First-principles data

AgHg2InS4 (space group Pmn2_1)
functional: r²SCAN
unit cell volume (Z = 2): 405.5 Å³
volume per atom: 25.34 Å³

YHfRuAg (space group P4mm)
functional: PBEsol
unit cell volume (4 atoms): 77.84 Å³
volume per atom: 19.46 Å³

Mg2PbF6 (space group P-31m)
functional: PBEsol
unit cell volume: 124.9 Å³
number of formula units Z: 1

CaAgAs2 (space group Pnma)
functional: r²SCAN
unit cell volume: 350.7 Å³
number of atoms in the cell: 16

ZnGaPS (space group R3m)
functional: r²SCAN+rVV10
unit cell volume (hexagonal axes): 474.0 Å³
number of formula units Z: 6

chalcopyrite AgAlSe2
functional: r²SCAN
unit cell volume (16 atoms): 393.1 Å³

Nb2Rh9Ga (space group P4/mmm)
functional: r²SCAN
unit cell volume: 171.0 Å³
number of atoms in the cell: 12

CaCdO2 (space group Pnma)
functional: r²SCAN
unit cell volume (16 atoms): 214.7 Å³